LAK predicts that CsIBr6 (C2/m) (remark: doubtful: it includes the strain energy of another functional's geometry) has a ΔE relative to P-1 of 38.55 meV atom⁻¹.